CdAg$_{2}$GeTe$_{4}$ [I-4] | DFT (r2SCAN) | r2SCAN E$_{g}$ w/o SOC: 0.38 eV
C$_{14}$H$_{16}$Cl$_{2}$N$_{4}$O$_{4}$ [C2/c] | DFT (r2SCAN) | r2SCAN E$_{g}$ w/o SOC: 3.17 eV